First-principles data

| Crystal | Space group | System | Functional | Lowest zone-centre optic mode frequency (negative when imaginary) [cm-1] |
|---|---|---|---|---|
| NbAs | I41md | -2% biaxial strain in the (110) plane | GGA-PBEsol | 152.2 |
| MgZn3Se4 | No. 160 | on the lattice of CdZn3Se4 | HSE | 41.71 |